{"formula": "monoclinic Sr2AgSbO6", "sg": "P21/c, #14", "xc": "r2SCAN", "constant-volume heat capacity (Cv, 50 K) [J/(mol K)]": 38, "constant-volume heat capacity (Cv, 100 K) [J/(mol K)]": 94, "constant-volume heat capacity (Cv, 200 K) [J/(mol K)]": 165, "constant-volume heat capacity (Cv, 298 K) [J/(mol K)]": 200, "constant-volume heat capacity (Cv, 600 K) [J/(mol K)]": 234, "constant-volume heat capacity (Cv, 1000 K) [J/(mol K)]": 244}
{"formula": "orthorhombic Er(SeO3)Cl", "sg": "Pnma, #62", "xc": "r2SCAN", "constant-volume heat capacity (Cv, 50 K) [J/(mol K)]": 34.2, "constant-volume heat capacity (Cv, 100 K) [J/(mol K)]": 69.0, "constant-volume heat capacity (Cv, 200 K) [J/(mol K)]": 103.2, "constant-volume heat capacity (Cv, 298 K) [J/(mol K)]": 120.0, "constant-volume heat capacity (Cv, 600 K) [J/(mol K)]": 139.8, "constant-volume heat capacity (Cv, 1000 K) [J/(mol K)]": 145.8}
{"formula": "monoclinic MnZr2TaO8", "sg": "C2/m, #12", "xc": "r2SCAN+U", "constant-volume heat capacity (Cv, 50 K) [J/(mol K)]": 31, "constant-volume heat capacity (Cv, 100 K) [J/(mol K)]": 91, "constant-volume heat capacity (Cv, 200 K) [J/(mol K)]": 182, "constant-volume heat capacity (Cv, 298 K) [J/(mol K)]": 229, "constant-volume heat capacity (Cv, 600 K) [J/(mol K)]": 277, "constant-volume heat capacity (Cv, 1000 K) [J/(mol K)]": 292}
{"formula": "rhombohedral Co3Sb4O6F6", "sg": "R3, #146", "xc": "r2SCAN+U", "constant-volume heat capacity (Cv, 50 K) [J/(mol K)]": 93, "constant-volume heat capacity (Cv, 100 K) [J/(mol K)]": 213, "constant-volume heat capacity (Cv, 200 K) [J/(mol K)]": 340, "constant-volume heat capacity (Cv, 298 K) [J/(mol K)]": 397, "constant-volume heat capacity (Cv, 600 K) [J/(mol K)]": 450, "constant-volume heat capacity (Cv, 1000 K) [J/(mol K)]": 466}
{"formula": "orthorhombic Cs2VF6", "sg": "Cmcm, #63", "xc": "r2SCAN+U", "constant-volume heat capacity (Cv, 50 K) [J/(mol K)]": 76.5, "constant-volume heat capacity (Cv, 100 K) [J/(mol K)]": 125.1, "constant-volume heat capacity (Cv, 200 K) [J/(mol K)]": 172.8, "constant-volume heat capacity (Cv, 298 K) [J/(mol K)]": 194.4, "constant-volume heat capacity (Cv, 600 K) [J/(mol K)]": 216.0, "constant-volume heat capacity (Cv, 1000 K) [J/(mol K)]": 221.4}
{"formula": "rhombohedral ordered In0.5Al0.5CrO3", "sg": "R3, #146", "xc": "r2SCAN+U", "constant-volume heat capacity (Cv, 50 K) [J/(mol K)]": 6.0, "constant-volume heat capacity (Cv, 100 K) [J/(mol K)]": 24.5, "constant-volume heat capacity (Cv, 200 K) [J/(mol K)]": 64.5, "constant-volume heat capacity (Cv, 298 K) [J/(mol K)]": 89.0, "constant-volume heat capacity (Cv, 600 K) [J/(mol K)]": 113.5, "constant-volume heat capacity (Cv, 1000 K) [J/(mol K)]": 120.5}
{"formula": "tetragonal BaZn2Si2", "sg": "I4/mmm, #139", "xc": "r2SCAN", "constant-volume heat capacity (Cv, 50 K) [J/(mol K)]": 38.5, "constant-volume heat capacity (Cv, 100 K) [J/(mol K)]": 79.0, "constant-volume heat capacity (Cv, 200 K) [J/(mol K)]": 108.5, "constant-volume heat capacity (Cv, 298 K) [J/(mol K)]": 116.5, "constant-volume heat capacity (Cv, 600 K) [J/(mol K)]": 122.5, "constant-volume heat capacity (Cv, 1000 K) [J/(mol K)]": 124.0}
{"formula": "rhombohedral MnSnTe2", "sg": "R-3m, #166", "xc": "r2SCAN+rVV10", "constant-volume heat capacity (Cv, 50 K) [J/(mol K)]": 58.4, "constant-volume heat capacity (Cv, 100 K) [J/(mol K)]": 85.6, "constant-volume heat capacity (Cv, 200 K) [J/(mol K)]": 96.0, "constant-volume heat capacity (Cv, 298 K) [J/(mol K)]": 98.0, "constant-volume heat capacity (Cv, 600 K) [J/(mol K)]": 99.2, "constant-volume heat capacity (Cv, 1000 K) [J/(mol K)]": 99.6}
{"formula": "rhodonite (MnSiO3)", "sg": "P-1", "xc": "r2SCAN+U", "constant-volume heat capacity (Cv, 50 K) [J/(mol K)]": 12.5, "constant-volume heat capacity (Cv, 100 K) [J/(mol K)]": 35.5, "constant-volume heat capacity (Cv, 200 K) [J/(mol K)]": 67.0, "constant-volume heat capacity (Cv, 298 K) [J/(mol K)]": 85.0, "constant-volume heat capacity (Cv, 600 K) [J/(mol K)]": 110.0, "constant-volume heat capacity (Cv, 1000 K) [J/(mol K)]": 118.5, "observed": "heat capacity = 86.4 J/(mol K) (rhodonite, 298.15 K)"}
{"formula": "PdPS", "sg": "Pbcn", "xc": "r2SCAN+rVV10", "constant-volume heat capacity (Cv, 50 K) [J/(mol K)]": 12.3, "constant-volume heat capacity (Cv, 100 K) [J/(mol K)]": 30.9, "constant-volume heat capacity (Cv, 200 K) [J/(mol K)]": 54.0, "constant-volume heat capacity (Cv, 298 K) [J/(mol K)]": 63.6, "constant-volume heat capacity (Cv, 600 K) [J/(mol K)]": 71.7, "constant-volume heat capacity (Cv, 1000 K) [J/(mol K)]": 73.8}
{"formula": "cubic Cu3FeS4", "sg": "P-43m, #215", "xc": "r2SCAN", "constant-volume heat capacity (Cv, 50 K) [J/(mol K)]": 46.4, "constant-volume heat capacity (Cv, 100 K) [J/(mol K)]": 104.0, "constant-volume heat capacity (Cv, 200 K) [J/(mol K)]": 162.4, "constant-volume heat capacity (Cv, 298 K) [J/(mol K)]": 180.8, "constant-volume heat capacity (Cv, 600 K) [J/(mol K)]": 194.4, "constant-volume heat capacity (Cv, 1000 K) [J/(mol K)]": 197.6}
{"formula": "collinsite (Ca2Mg(PO4)2·2H2O)", "xc": "r2SCAN", "constant-volume heat capacity (Cv, 50 K) [J/(mol K)]": 28, "constant-volume heat capacity (Cv, 100 K) [J/(mol K)]": 104, "constant-volume heat capacity (Cv, 200 K) [J/(mol K)]": 209, "constant-volume heat capacity (Cv, 298 K) [J/(mol K)]": 274, "constant-volume heat capacity (Cv, 600 K) [J/(mol K)]": 372, "constant-volume heat capacity (Cv, 1000 K) [J/(mol K)]": 418}